DFT results

## orthorhombic Ag1 Au2 Ga2 Ni3 [Amm2]
OFR2 results
density of states N(E) averaged over approximately E_F ± 0.2 eV: 0.562 states/eV per atom

## B1 calcium sulfide
r2SCAN+rVV10 results
modulus of rigidity: 44 GPa
Young's modulus: 108 GPa

## NaWO3 [Pm-3m]
r2SCAN+U results
Drude plasma frequency: 3.58 eV
root-mean-square Fermi velocity: 5.67 ×10⁵ m/s
ρλ: 23.5 ×10⁻¹⁶ Ω m²

## single-layer WS2 with an amorphous La0.8Si0.2O1.6 overlayer
dielectric-dependent PBE0 results
remark: a learned potential made the glass; this method failed its lab check
calculated electronic band gap of the insulating layer: 5.833 eV